Crystal	Symmetry	System	Method	Remark	Result
triclinic AgBi3S6	P-1	uniaxial [010] strain of +1.6%	DFT-r2SCAN	-	lowest zone-center optical phonon frequency (negative if imaginary) 29.59 cm^-1
Nb8CuNi3Al12	R-3m	-	DFT-HSE06	-	DOS near E_F (about ±0.4 eV) 0.352 states/eV per atom
rhombohedral RuZn3Zr2	R-3m	neutral Zr-on-Ru antisite defect (Zr_Ru), relative to the pure elements, supercell of 24 atoms	r2SCAN+SOC	-	E_form 1.13 eV
orthorhombic Cr2Se2Te	Immm	-	DFT-r2SCAN	-	Cr 3d orbital occupancy per atom 4.8; chromium 3d band centre (filled states only, Fermi level at zero) -2.43 eV; Te 5s orbital occupancy per atom 1.8; tellurium 5s band centre (filled states only, Fermi level at zero) -11.12 eV; Te 5p orbital occupancy per atom 4.6; tellurium 5p band centre (filled states only, Fermi level at zero) -2.49 eV
orthorhombic BPd3Zn	Cmmm	-	DFT-r2SCAN	-	Pd 4d orbital occupancy per atom 9.3; palladium 4d band centre (filled states only, Fermi level at zero) -3.56 eV; Zn 3d orbital occupancy per atom 10; zinc 3d band centre (filled states only, Fermi level at zero) -7.35 eV; B 2p orbital occupancy per atom 2.4; boron 2p band centre (filled states only, Fermi level at zero) -4.96 eV
tetragonal CaGe2MnRu(100) surface	I-4m2	4.0 Å thick film	DFT-HSE06	doubtful: it includes the strain energy of another functional's geometry	surface energy σ 1.25 J/m²
AlBMo MAB phase	Cmcm	electron transport	r2SCAN + spin-orbit coupling	The undoped crystal's own electrons and holes change the coefficient by 10 μV/K or more up to 10²¹ per cm³ at 300 K, up to 10²¹ at 600 K and up to 10²¹ at 900 K, and the second set's often at heavier doping and lower temperature too. Those values hang on the overlap, and on giving electrons and holes the same relaxation time. r2SCAN can close a real gap. HSE06 gives these bands no gap	thermopower at 600 K for a doping level of 1e+18 cm⁻³ -18 μV/K; thermopower at 600 K for a doping level of 1e+19 cm⁻³ -18 μV/K; thermopower at 600 K for a doping level of 1e+20 cm⁻³ -18 μV/K; thermopower at 600 K for a doping level of 1e+21 cm⁻³ -18 μV/K
orthorhombic Cu2EuGaO7Sr2	Ima2	-	DFT-r2SCAN	-	vib. free energy (50 K) 53 meV atom⁻¹; vib. free energy (100 K) 51 meV atom⁻¹; vib. free energy (200 K) 40 meV atom⁻¹; vib. free energy (298 K) 19 meV atom⁻¹; vib. free energy (600 K) -82 meV atom⁻¹; vib. free energy (1000 K) -273 meV atom⁻¹
ottemannite (tin sesquisulfide)	-	-	DFT-PBEsol	-	lowest zone-center optical phonon frequency (negative if imaginary) 32.07 cm^-1
orthorhombic Al2AmS4	Cccm	-	r2SCAN shifted to the HSE06 gap	-	refractive index at 589 nm for light polarized along a 2.35; b-axis refractive index at 589 nm 2.36; n (E ∥ c, λ = 589 nm) 2.34
tetragonal Ag3BaSn(100) surface	I4mm	9.9 Å thick film	mTASK	-	electron work function 2.86 eV
trigonal Mg3S2Se	P-3m1	temperature: 300	Boltzmann equation in r2SCAN+rVV10	-	isotropically averaged lattice contribution to the thermal conductivity at 300 K (vdW-corrected r2SCAN) 6.28 W/m-K; lowest principal lattice thermal conductivity at 300 K from the phonon Boltzmann equation with r2SCAN force constants 5.69 W/m-K; κ_L anisotropy (max/min) at 300 K from the r²SCAN phonon BTE 1.16; r2SCAN BTE mode-averaged phonon linewidth normalized by frequency at 300 K 1.70 %; off-diagonal fraction κ_OD/κ_L at 300 K (BTE, r2SCAN) 5.00 %
orthorhombic MgNZr3	Pmmm	(100) biaxial strain, ε = -2.4%	DFT-PBEsol	-	lowest zone-center optical phonon frequency (negative if imaginary) 142.6 cm^-1
orthorhombic CrF4K	Cmcm	-	DFT-HSE06	-	calculated E_g^dir 4.98 eV
monoclinic B5NaO9Pb	P21/c	-	r2SCAN shifted to the HSE06 gap + spin-orbit coupling	-	long-wavelength index of refraction 1.71; high-frequency dielectric constant 2.91; n(589 nm) 1.73; double refraction at long wavelengths 0.044; birefringence (λ = 589 nm) 0.046; Abbe no. 43
cubic C18Ru12Th11	I-43m	-	DFT-r2SCAN	-	ε_2 at 3 eV excluding the intraband (Drude) term 13; ε_2 at 5 eV excluding the intraband (Drude) term 8.9